Simulation summary

According to r2SCAN+rVV10, InNbHf2 (Cmcm) has a density ρ of 11.50 g/cc, a decomposition energy ΔEd (compound minus competing phases) of 16 meV atom⁻¹, a cohesive energy of 5.87 eV atom⁻¹ and a DOS at the Fermi level of 0.82 per eV per atom.

According to r2SCAN+rVV10, HfZr2S6 (C2/m) has a phonon cutoff frequency of 348 1/cm, a zone-center wavenumber νLO of the highest longitudinal mode of 345 1/cm, an average phonon frequency ⟨ω⟩ of 218 1/cm, a first-moment Debye temperature of 418 K, a largest phonon band gap of 0 1/cm and a zero-point energy (ZPE) of 40.5 meV atom⁻¹.

At the r2SCAN level, Hf2MnLi2Se6 (C2/m) shows an electron effective mass m* of 0.70 m_e.

At the r2SCAN+SOC level, n-type carriers in chalcopyrite cadmium germanium arsenide (remark: The undoped crystal's own electrons and holes change the coefficient by 10 μV/K or more up to 10¹⁸ per cm³ at 600 K and up to 10¹⁸ at 900 K, and the second set's often at heavier doping and lower temperature too. Those values hang on the gap, and on giving electrons and holes the same relaxation time. r2SCAN usually makes a gap too narrow. HSE06 gives these bands a gap of 0.52 eV) shows a S (600 K, doping 1e+18 cm⁻³) of -132 μV/K and a S (600 K, doping 1e+19 cm⁻³) of -67 μV/K.